Simulation summary

| Crystal | Symmetry | System | Functional | Remark | Result | expt. |
|---|---|---|---|---|---|---|
| ordered Zr₁.₅Ti₀.₅PTe₂ | No. 6 | - | rVV10 | - | bulk modulus B_0 46 GPa | - |
| LiAgO | No. 139 | - | DFT-r2SCAN | - | shear modulus μ 25.5 GPa; modulus of elasticity in tension 68.5 GPa; Poisson's ratio ν 0.34; mass per unit volume 5.49 g cm⁻³; bulk modulus 71.6 GPa; universal elastic anisotropy index 2.0 | - |
| monoclinic HfO2 | P21/c | interstitial Cr | r2SCAN with HSE06 band edges | - | (+/2+) double donor level above the valence band 3.60 eV; (+/2+) double donor level below the conduction band 2.08 eV; (0/+) donor level above the valence band 4.88 eV; (0/+) donor level below the conduction band 0.81 eV; (−/0) acceptor level above the valence band 5.16 eV; (−/0) acceptor level below the conduction band 0.53 eV | - |
| BaGeMoO₅ | No. 15 | - | r2SCAN+U | - | E_above_hull 14 meV per atom; mass per unit volume 5.60 g cm⁻³ | - |
| LiMnI3 | C2/m | - | r2SCAN+U+rVV10 | - | average spin moment per Mn atom including induced moments 5 μ_B | - |
| KNa2BO3 | Pmmn | N on O's site, site 4f at 0.54 0.25 0.66 | DFT-HSE06 | - | (−/0) acceptor level above the valence band 3.15 eV; (−/0) acceptor level below the conduction band 1.53 eV | - |
| Fm-3m GeTe(100) on P-43m Cu3TaTe4(100) | - | - | r2SCAN+rVV10 | - | separation work 0.71 J m⁻²; shortest nearest-neighbour distance across the interface 2.67 Å; interface dipole 0.49 eV | - |
| Ca₂ZnWO₆ | No. 87 | - | DFT-HSE06 | - | threshold energy for strong absorption (10 per micrometer) 4.754 eV; R at 589 nm 13.24 %; RI at 589 nm 2.144; extinction coefficient k at 589 nm 0.000; RI at 193 nm 2.255; extinction coefficient k at 193 nm 1.438 | - |
| Nb₃SBr₇ | No. 156 | missing sulfur atom | DD-RSH-CAM | further charges may be stable | (0/+) donor level above the valence band 0.71 eV; (0/+) donor level below the conduction band 1.32 eV | - |
| YNi3Ge2 | C2/m | - | DFT-r2SCAN | - | Ge 4p orbital occupancy per atom 3.2; germanium 4p band centre (filled states only, Fermi level at zero) -3.69 eV | - |
| Ca₃AsBr₃ | No. 221 | - | r2SCAN+rVV10 | - | shear modulus μ 26.5 GPa; modulus of elasticity in tension 65.1 GPa; Poisson's ratio ν 0.23; mass per unit volume 3.54 g cm⁻³; bulk modulus 39.8 GPa; universal elastic anisotropy index 0.75 | - |
| bismuth nickelate (BiNiO₃) | No. 14 | (001) face | r2SCAN+rVV10 | - | surface energy σ 1.1 J m⁻² | - |
| Sr₂CaBiN | No. 123 | - | r2SCAN+rVV10 | - | C11 113 GPa; C12 15.9 GPa; C13 25.9 GPa; C33 113 GPa; C44 48.5 GPa; C66 36.3 GPa | - |
| In2AsP | P-4m2 | - | r2SCAN+rVV10 | - | shear modulus μ 31 GPa; modulus of elasticity in tension 80 GPa | - |
| ordered Ga₀.₈₇₅Al₀.₁₂₅P₀.₅As₀.₅ | No. 156 | silicon on the arsenic site (site 4 of 4), on 1 of 12 sublattice sites | DFT-HSE06 | doubtful: it includes the strain energy of another functional's geometry | substitution energy 1.9 eV | - |
| ScHfP2 | I41/amd | - | DFT-r2SCAN | - | unscreened plasma frequency 5.16 eV; root-mean-square Fermi velocity 7.24 ×10⁵ m/s; figure of merit ρ_0λ 14.4 ×10⁻¹⁶ Ω m²; lowest free-carrier plasma energy 4.48 eV; highest plasma frequency ω_p in any direction 5.46 eV; ρλ product along the best axis 13.4 ×10⁻¹⁶ Ω m² | - |
| BiMgIrO₆ | No. 163 | - | DFT-r2SCAN | - | Bi 6s orbital occupancy per atom 1.3; Bi 6s-band center vs. VBM (occupied states) -8.88 eV; Bi 6p orbital occupancy per atom 1.1; Bi 6p-band center vs. VBM (occupied states) -4.86 eV; Ir 5d orbital occupancy per atom 6.2; Ir 5d-band center vs. VBM (occupied states) -4.64 eV | - |
| ordered W₀.₈₇₅Mo₀.₁₂₅Se₂ | No. 187 | - | HSE06 + SOC | - | intrinsic conductivity per unit relaxation time (σ/τ) at T = 900 K 0.0021 ×10¹⁸ per Ω m s | - |
| BaNiGe | Pnma | - | PBEsol+DMFT at 600 K with a fixed double counting, paramagnetic | - | band gap of the paramagnetic state from DMFT 0.0 eV; mass renormalisation factor within DMFT 1.16; Sommerfeld constant per formula unit calculated within DMFT 6.2 mJ/(mol K²); largest single-axis instantaneous local moment from dynamical mean-field theory 0.96 μ_B; largest long-lived local moment along one axis in paramagnetic DMFT 0.07 μ_B | - |
| Au3Cu | P21/m | - | DFT-PBEsol | - | E_form 0.0 eV/atom | Au3Cu (phase not stated): formation enthalpy = -16.1 kJ/mol (298 K) |
| Cs₂NaCuCl₆ | No. 225 | - | r2SCAN+rVV10 shifted to the HSE06 gap | - | static index of refraction (electronic only) 2.07; electronic contribution to the dielectric constant 4.30; RI at 589 nm 2.92; direct absorption edge (α = 1 μm⁻¹) 1.61 eV; computed absorption onset energy minus bandgap 0.17 eV; direct absorption edge (α = 10 μm⁻¹) 1.90 eV | - |
| I-42d AgGaS2(101) on F-43m SiGe(110) | - | - | r2SCAN+rVV10 | - | separation work 1.34 J m⁻²; shortest nearest-neighbour distance across the interface 2.21 Å; interface dipole -0.05 eV | - |
| Zr₅GaSn₃ | No. 193 | (0001) face, terminated by a half-occupied layer of Zr₂Ga, with Zr₃Sn₃ beneath | DFT-r2SCAN | - | work function Φ 3.5 eV | - |
| SrPb₃Br₈ | No. 166 | - | r2SCAN+rVV10 | - | E_form -1.4 eV/atom | - |
| orthorhombic Tb₂TiO₅ | - | - | DFT-r2SCAN | - | bulk modulus B_0 150 GPa | - |
| C₁₈H₃₀CdN₄O₆S₂ | No. 2 | - | r2SCAN+rVV10 | - | mean atoms-in-molecules (AIM) charge on N -1.11 e; mean atoms-in-molecules (AIM) charge on H 0.10 e; mean atoms-in-molecules (AIM) charge on Cd 1.29 e; mean atoms-in-molecules (AIM) charge on C 0.11 e; mean atoms-in-molecules (AIM) charge on O -1.41 e; mean atoms-in-molecules (AIM) charge on S 3.41 e | - |
| Sn₃S₂I₂ | No. 12 | - | DFT-r2SCAN | - | electronic band gap at the r2SCAN level without SOC 1.11 eV | - |
| Cu₂HgSiTeS₃ | No. 8 | lanthanum on the mercury site, growth conditions most conducive to defect formation | r2SCAN with HSE06 band edges | further charges may be stable | formation energy for E_F in the middle of the band gap 0.60 eV | - |
| Pt₄Pd₄Ga | No. 139 | - | DFT-PBEsol | - | V/N 15 Å³/atom | - |
| sodium hexafluoroindate (Na₃InF₆) | No. 148 | - | r2SCAN shifted to the HSE06 gap | - | static index of refraction (electronic only) 1.37; electronic contribution to the dielectric constant 1.88; RI at 589 nm 1.38; optical birefringence (λ → ∞) 0.013; Δn(589 nm) 0.013; Abbe number V_d 84 | - |
| HgGe(PO4)2 | C2/m | (010) surface | DFT-r2SCAN | - | surface energy σ 0.6 J m⁻² | - |
| Nb₂Se | No. 12 | (20-1) face, Se-terminated, with Nb and Nb beneath | DFT-r2SCAN | - | out-of-plane displacement of outer selenium atoms (positive away from the slab centre) 0.04 Å | - |